Simulation summary

Calculations on the Mg vacancy in beta-magnesium sulfate with r2SCAN with HSE06 band edges yield a ZPL of the conduction-band-to-defect transition (initial charge state -1) of 5.11 eV, a reorganization energy for electron capture by the q = -1 defect of 1.84 eV, a mean phonon energy of the q → q − 1 electron-capture transition with q = -1 of 93 meV, a Huang–Rhys factor (lower bound) for electron capture in the -1 charge state of 19.8, a configuration-coordinate crossing-point barrier for electron capture by the -1 charge state of 1.45 eV and a PL band maximum ħω_max for radiative capture of a CBM electron in charge state -1 of 3.27 eV.
With r2SCAN + SOC, we obtain for ordered Cd0.8Zn0.2S (space group R3m) an intrinsic Seebeck coefficient at 900 K with DOS scattering of -886 μV/K.
Calculations on Li2PbF6 (lithium hexafluoroplumbate) (space group P-31m) with DFT-r2SCAN yield an ab-plane hole mass of 13 mₑ and an effective hole mass along the crystallographic c axis of 4.8 mₑ.
Calculations on B2 ZnDy with DFT-r2SCAN yield a reflectance (λ = 450 nm) of 49 %, a reflectance (λ = 550 nm) of 51 %, a reflectance (λ = 633 nm) of 51 % and a reflectance (λ = 650 nm) of 51 %.
Calculations on RbOH·H2O (space group Cmc21) with DFT-r2SCAN yield a lattice vibrational free energy at 50 K of 175 meV per atom, a lattice vibrational free energy at 100 K of 172 meV per atom, a lattice vibrational free energy at 200 K of 160 meV per atom, a lattice vibrational free energy at 298 K of 143 meV per atom, a lattice vibrational free energy at 600 K of 64 meV per atom and a lattice vibrational free energy at 1000 K of -83 meV per atom.
Calculations on the neutral Ge vacancy (site 1 of 6) in SnGe11 (space group P-4m2) (24-atom cell, Ge-rich growth conditions) with vdW-DF2 (remark: doubtful: it includes the strain energy of another functional's geometry) yield a formation energy E_f of 1.27 eV.
Calculations on Zn2Cu4Si2TeSe7 (space group Cc) (mid pair) with r2SCAN+rVV10+SOC (remark: doubtful: it includes the strain energy of another functional's geometry) yield a defect pairing energy (negative when pairing is favourable) of -0.051 eV.
Calculations on AlW2MoN4 (space group P3m1) with r2SCAN+SOC yield an average volume per atom of 11.4 A^3/atom.
Calculations on Ni9Sc5Si7 (space group P-6) with DFT-r2SCAN yield a shortest Ni–Si distance of 2.22 Å and a shortest Sc–Si distance of 2.65 Å.
Calculations on a film of rhombohedral RbLuSe2 (10-14) on tetragonal GeO2 (100) with r2SCAN+rVV10 yield a work of separation per unit area of 0.71 J/m^2, a closest atomic contact across the interface of 2.27 Å and a potential step due to the interface dipole of -1.54 eV.
Calculations on LiCeEuSe3 (space group Cmcm) with r2SCAN+rVV10 yield an electron effective mass along the a axis of 0.75 mₑ, an electron effective mass along b of 1.0 mₑ and an electron effective mass along c of 1.5 mₑ.
Calculations on In4MnAs5 (space group I-4) with DFT-r2SCAN yield a maximum local moment m_max of 3.93 Bohr magnetons, a saturation magnetisation μ_0M_s of 0.17 T, an absolute spin polarisation at the Fermi level of 100 % and an energy gain of the FM state over the most stable alternative spin configuration of 70 meV per magnetic atom.
Calculations on Sn6Au3Sr2 (space group P-62m) with DFT-r2SCAN yield an average volume per atom of 27.1 A^3/atom.
Calculations on IrSc2Si2 (space group P4/mbm) with DFT-r2SCAN yield a volume-normalised absorption cross-section of a small spherical particle in water over 400–700 nm of 12 μm²/μm³ and a volume-normalised absorption cross-section of a small spherical particle in water over 700–1350 nm of 6.5 μm²/μm³.
With an index that was given by hand, we obtain for Al2MgTe4 (space group I-4) (gap: HSE06, wavelength: 248, period: 100, width: 30, height: 150) (remark: a lower bound, with an index that was given by hand) an extinction ratio of the wire grid at 248 nm of 66.1 dB.
With DFT-r2SCAN, we obtain for La2IrPtIn4 (space group Amm2) an average volume per atom of 23.6 A^3/atom.
With DFT-HSE06, we obtain for a Li-on-Zn substitution complexed with the O vacancy in InGaZnO4 (IGZO) (space group P2/m) (alloy in an ordered configuration) a metastable donor level (1+/0) above E_v of 2.89 eV, a metastable donor level (1+/0) below E_c of 0.09 eV, a metastable acceptor level (0/1−) above E_v of 2.84 eV and a metastable acceptor level (0/1−) below E_c of 0.14 eV.
Calculations on BaLaAl2Ge2 (space group P-3m1) with DFT-PBEsol yield a density of states within about 0.4 eV of the Fermi energy of 0.462 states/eV per atom.
Calculations on ScGe in contact with Si (110) with r2SCAN with HSE06 band edges yield a Schottky barrier height for electrons of 0.272 eV and a Schottky barrier height for holes of 0.847 eV.
With DFT-r2SCAN, we obtain for Pd9CaSb2 (space group P4/mmm) a Fermi-level DOS projected onto Ca 3d orbitals (per eV per Ca atom) of 0.085, a Fermi-level DOS projected onto Pd 4d orbitals (per eV per Pd atom) of 0.20, a Fermi-level DOS projected onto Sb 5s orbitals (per eV per Sb atom) of 0.041 and a Fermi-level DOS projected onto Sb 5p orbitals (per eV per Sb atom) of 0.38.
With r2SCANh, we obtain for Sn2Cd2As3P (space group C2) a magnetization M of 0.00 μ_B/atom.
Calculations on Pt2CoS4 (space group Imma) with DFT-HSE06 yield a bandgap calculated with spin–orbit coupling (SOC) of 0.00 eV.
With r2SCANh, of the electrons alone, at long wavelengths, we obtain for Na2W2O7 (sodium ditungstate) (space group Cmc21) a refractive index anisotropy (Δn) of 0.233 and a refractive index (RI) of 2.016.
With DFT-HSE06, we obtain for Ba2In2O5 (space group Pmm2) an electronic dielectric constant of 4.06, a refractive index (RI) of 2.01, a refractive index anisotropy (Δn) of 0.119, a reflectance in the transparent region below the gap of 0.113 and an optical polarizability of 18.2 Å³ per formula unit.